Computed values

Crystal; Symmetry; Functional; Result
Nb5Se4; I4/m; PET-OMAD-S (machine-learned potential); "unit cell volume 330.2 Å³; number of formula units Z 2; volume per atom 18.35 Å³"
Fe2Ni; P-3m1; GGA-PBEsol; cell volume V (Z = 2) 66.35 Å³
trigonal C3Ge3Si4Sn2; P3m1, no. 156; PET-OMAD-S (machine-learned potential); "cell volume 207.9 Å³; number of formula units Z 1; volume per atom 17.32 Å³"
rhombohedral Al2As3Ga; R3, no. 146; optB88-vdW; "volume of the unit cell (hexagonal axes, 36 atoms) 855.0 Å³; volume per atom 23.75 Å³"
hexagonal B2Ti; -; SCAN; "unit cell volume 25.38 Å³; number of atoms in the cell 3"
trigonal CdLaPTe; P3m1, no. 156; r²SCAN; unit cell volume (4 atoms) 121.6 Å³
tetragonal GaRu5Sc2Si2; P4/mbm, no. 127; r²SCAN; unit-cell volume (Z = 2) 295.8 Å³
L12 NiPt3; -; r2SCAN+rVV10; "cell volume V 56.51 Å³; number of formula units Z 1; volume per atom 14.13 Å³"
tetragonal HfTe4Ti; I-4m2, no. 119; GGA-PBEsol; "cell volume V 335.2 Å³; number of formula units Z 2; volume per atom 27.93 Å³"
MoF3; Pm-3m; GGA-PBEsol; "unit cell volume 67.79 Å³; number of formula units Z 1; volume per atom 16.95 Å³"
Zr3NbC4; R-3m; revTPSS; "unit cell volume (hexagonal axes) 298.8 Å³; number of atoms in the cell 24"
CaPtZnAl2; I4mm; r²SCAN; "conventional cell volume 190.5 Å³; number of formula units Z 2"
tetragonal CdHoLiP2; I-4m2, no. 119; r²SCAN; "unit cell volume 186.6 Å³; number of formula units Z 2; volume per atom 18.66 Å³"
In3Al3P5N; P3m1; GGA-PBEsol; "unit-cell volume 252.5 Å³; number of formula units Z 1"
MgTi2Rh3; P4/mmm; r²SCAN; unit cell volume (6 atoms) 88.84 Å³
SrGeO3; Pm-3m; DFT-LDA; conventional cell volume (Z = 1) 53.30 Å³
trigonal IrTe2; P-3m1, no. 164; PBE+D3(BJ); "volume of the conventional unit cell 71.06 Å³; number of atoms in the cell 3; volume per atom 23.69 Å³"
Fe5Ni3; C2; PET-OMat-S (machine-learned potential); "volume of the unit cell 181.8 Å³; number of formula units Z 2"
Hf11N15; C2/m; r²SCAN; "unit cell volume (52 atoms) 681.2 Å³; volume per atom 13.10 Å³"
tetragonal ordered Mg0.5Zn0.5O; I4_1/amd, no. 141; PET-OMat-S (machine-learned potential); volume of the conventional unit cell (16 atoms) 158.8 Å³
Sc3Ti2N4; R-3m; r²SCAN; "volume of the conventional unit cell (hexagonal axes) 318.8 Å³; number of formula units Z 3"
Ba2PrNbO6; P21/c; r²SCAN; "cell volume V 321.2 Å³; number of atoms in the cell 20"
ZnSiN2; R3m; PET-OMat-S (machine-learned potential); "unit cell volume (hexagonal axes) 129.1 Å³; number of atoms in the cell 12"
MoN; P63/mmc; GGA-PBEsol; "conventional cell volume (Z = 4) 78.60 Å³; volume per atom 9.826 Å³"
orthorhombic NiSi2Zr; Pmn2_1, no. 31; GGA-PBEsol; "cell volume 112.2 Å³; number of formula units Z 2; volume per atom 14.03 Å³"
orthorhombic AsCLu3; Cmcm, no. 63; GGA-PBEsol; "unit-cell volume 382.7 Å³; number of atoms in the cell 20"
orthorhombic Pd2SbSc; Immm, no. 71; HSE; "volume of the conventional unit cell (8 atoms) 141.0 Å³; volume per atom 17.63 Å³"
hexagonal ordered Hf0.5Ti0.5N; P-6m2, no. 187; GGA-PBEsol; "volume of the unit cell 41.52 Å³; number of atoms in the cell 4"
trigonal Ge5Sn; P3m1, no. 156; r²SCAN; volume of the unit cell (6 atoms) 149.1 Å³
CdBe2Ge2; P4/nmm; PET-OMAD-S (machine-learned potential); volume of the conventional unit cell (Z = 2) 153.0 Å³
K2Li2(SeO3)(SeO4); Pc; r²SCAN; "unit cell volume 426.1 Å³; number of formula units Z 2"
rhombohedral Co3InPbS2; R-3m, no. 166; PET-OMat-S (machine-learned potential); "cell volume (hexagonal axes) 345.7 Å³; number of formula units Z 3"